| crystal | symmetry | theory | result |
|---|---|---|---|
| Tc<sub>2</sub>OsC (technetium osmium carbide) | P-6m2, no. 187 | r²SCAN | conventional cell volume (Z = 1) 47.84 Å³ |
| Rh-Pt-Cu compound RhPtCu<sub>4</sub> | P4/mmm, no. 123 | PET-MAD-S 1.6 (machine-learned potential) | conventional cell volume 75.74 Å³; number of atoms in the cell 6 |
| Ti-In-Al compound Ti<sub>2</sub>InAl | P4/mmm, no. 123 | MACE-MPA-0 (machine-learned potential) | conventional cell volume 70.17 Å³; number of formula units Z 1 |
| Li<sub>2</sub>HCl | R-3m, no. 166 | SevenNet-l3i5 (machine-learned potential) | conventional cell volume (hexagonal axes, 12 atoms) 159.3 Å³; volume per atom 13.28 Å³ |
| CuI | P4/nmm | r2SCAN+D4 | conventional cell volume 106.1 Å³; number of formula units Z 2 |
| MgCu2-type erbium dialuminide | - | r²SCAN | conventional cell volume (24 atoms) 470.9 Å³ |
| Cu2Ge | Fm-3m | rMS-RPBEl | conventional cell volume (Z = 4) 177.9 Å³ |
| ordered GeS<sub>0.5</sub>Te<sub>0.5</sub> | P4/mmm, no. 123 | MACE-MPA-0 (machine-learned potential) | conventional cell volume (4 atoms) 95.27 Å³; volume per atom 23.82 Å³ |
| tetragonal BaNi<sub>2</sub>As<sub>2</sub> | - | PBEsol | conventional cell volume (Z = 2) 191.9 Å³ |
| Mg-Ni-Zn compound MgNi<sub>6</sub>Zn<sub>5</sub> | Immm, no. 71 | r²SCAN | conventional cell volume (Z = 2) 284.2 Å³ |
| Mg4ZnCdSe6 | C2/m | vdW-DF2 | conventional cell volume (24 atoms) 569.1 Å³; volume per atom 23.71 Å³ |
| In4AlSb4As | Imm2 | PET-OMat-S (machine-learned potential) | conventional cell volume 675.2 Å³; number of formula units Z 2 |
| Ti-Ta-Tc compound TiTaTc | P3m1, no. 156 | r²SCAN | conventional cell volume 48.36 Å³; number of atoms in the cell 3; volume per atom 16.12 Å³ |
| 2H-MoS2 | P63/mmc | r2SCAN+rVV10 | conventional cell volume (Z = 2) 109.3 Å³ |
| CsRb<sub>2</sub>PO<sub>4</sub> | I-42m, no. 121 | MACE-MPA-0 (machine-learned potential) | conventional cell volume 343.3 Å³; number of atoms in the cell 16 |
| BaHo<sub>2</sub>ZnO<sub>5</sub> (barium holmium zinc oxide) | Pnma, no. 62 | r2SCAN0 | conventional cell volume 483.5 Å³; number of atoms in the cell 36; volume per atom 13.43 Å³ |